Computed values

Q: What does r2SCAN meta-GGA give for Co4Ni (Immm) (+2.4% biaxial strain in the (100) plane)?
A: The longest Ni–X distance (X = first-shell neighbor) is 2.535 angstrom and the perpendicular strain ε⊥ along the (100) normal is -1.382 %.

Q: What does r2SCAN meta-GGA give for monoclinic Ti5Pd2NiSi8 (Pm) (under biaxial strain of -1% in the (001) plane)?
A: The longest Ni–X distance (X = first-shell neighbor) is 2.456 angstrom and the perpendicular strain ε⊥ along the (001) normal is 0.861 %.